HgNi3O4 (P-3m1), start: HSE06 | spin-polarised G0W0 from HSE06 (with r2SCAN+U's spin-orbit coupling added) | HSE06+G0W0 band gap with spin-orbit coupling: 1.54 eV | exchange splitting of the conduction band minimum from G0W0 on top of HSE06 including spin-orbit coupling: 0.00 eV | offset of the lowest unoccupied d level above the conduction band edge from HSE06-based G₀W₀ including spin-orbit coupling: 3.48 eV